Simulation summary

compound & space group & case & theory & remark & substitution energy [eV] \\
\hline
HfTiSi₂ & No. 31 & As_{Si} center (next to 3 Hf, 2 Si and 4 Ti), substituted fraction x = 1/16 & r2SCAN+SOC & doubtful: it includes the strain energy of another functional's geometry & 0.31 \\
HfZrO4 & Cmmm & Bi substituting for Zr, 1 in 4 & DFT-PBEsol & - & 7.87 \\